First-principles data

MnSbF8 [C2], double counting: following, kelvin: 600 by PBEsol+DMFT at 600 K -> magnetic-ion PDOS normalized to the total DOS at the poorer DMFT gap edge (0 when the gap is absent or determined by a wide band) 50 %
CoBaF4 [Cmc21], double counting: following, kelvin: 600 by PBEsol+DMFT at 600 K -> magnetic-ion PDOS normalized to the total DOS at the poorer DMFT gap edge (0 when the gap is absent or determined by a wide band) 96 %, DMFT lasting moment m averaged over the Co sites 2.9 Bohr magnetons
Li2Cr3Ni9P7 [P-6], double counting: fixed, kelvin: 600 by PBEsol+DMFT at 600 K with a fixed double counting -> magnetic-ion PDOS normalized to the total DOS at the poorer DMFT gap edge (0 when the gap is absent or determined by a wide band) 0.0 %
FeMnGd2C4 [Amm2], double counting: fixed, kelvin: 600 by PBEsol+DMFT at 600 K with a fixed double counting -> magnetic-ion PDOS normalized to the total DOS at the poorer DMFT gap edge (0 when the gap is absent or determined by a wide band) 0.0 %
TcAc2O4 [I4/mmm], double counting: following, kelvin: 1200 by PBEsol+DMFT at 1200 K -> magnetic-ion PDOS normalized to the total DOS at the poorer DMFT gap edge (0 when the gap is absent or determined by a wide band) 73 %
CrMgLiF6 [P42nm], double counting: following, kelvin: 1200 by PBEsol+DMFT at 1200 K -> magnetic-ion PDOS normalized to the total DOS at the poorer DMFT gap edge (0 when the gap is absent or determined by a wide band) 89 %
VHgCl3 [Cmcm], double counting: fixed, kelvin: 600 by PBEsol+DMFT at 600 K with a fixed double counting -> magnetic-ion PDOS normalized to the total DOS at the poorer DMFT gap edge (0 when the gap is absent or determined by a wide band) 0.0 %
MnAlSi [P4/nmm], double counting: fixed, kelvin: 600 by PBEsol+DMFT at 600 K with a fixed double counting -> magnetic-ion PDOS normalized to the total DOS at the poorer DMFT gap edge (0 when the gap is absent or determined by a wide band) 0.0 %, DMFT lasting moment m averaged over the Mn sites 0.1 Bohr magnetons
α-ferrous sulphate [Cmcm], double counting: following, kelvin: 600 by PBEsol+DMFT at 600 K -> magnetic-ion PDOS normalized to the total DOS at the poorer DMFT gap edge (0 when the gap is absent or determined by a wide band) 92 %
Pt3PdCo10V2 [Pmm2], double counting: fixed, kelvin: 600 by PBEsol+DMFT at 600 K with a fixed double counting -> magnetic-ion PDOS normalized to the total DOS at the poorer DMFT gap edge (0 when the gap is absent or determined by a wide band) 0.0 %
Cr4ZrP2 [P42/mnm], double counting: fixed, kelvin: 600 by PBEsol+DMFT at 600 K with a fixed double counting -> magnetic-ion PDOS normalized to the total DOS at the poorer DMFT gap edge (0 when the gap is absent or determined by a wide band) 0.0 %
MnLi3N2 [Ibam], double counting: following, kelvin: 600 by PBEsol+DMFT at 600 K -> magnetic-ion PDOS normalized to the total DOS at the poorer DMFT gap edge (0 when the gap is absent or determined by a wide band) 0.0 %
NiCo3Mn2Ge2 [Pn-3m], double counting: fixed, kelvin: 1200 by PBEsol+DMFT at 1200 K with a fixed double counting -> magnetic-ion PDOS normalized to the total DOS at the poorer DMFT gap edge (0 when the gap is absent or determined by a wide band) 0.0 %
MnAs2O6 [P-31m], double counting: following, kelvin: 600 by PBEsol+DMFT at 600 K -> magnetic-ion PDOS normalized to the total DOS at the poorer DMFT gap edge (0 when the gap is absent or determined by a wide band) 0.0 %, DMFT lasting moment m averaged over the Mn sites 4.9 Bohr magnetons
KNi2S2 [I4/mmm] by PBEsol+DMFT at 600 K with a fixed double counting -> magnetic-ion PDOS normalized to the total DOS at the poorer DMFT gap edge (0 when the gap is absent or determined by a wide band) 0.0 %
CoThP [P63/mmc], double counting: fixed, kelvin: 600 by PBEsol+DMFT at 600 K with a fixed double counting -> magnetic-ion PDOS normalized to the total DOS at the poorer DMFT gap edge (0 when the gap is absent or determined by a wide band) 0.0 %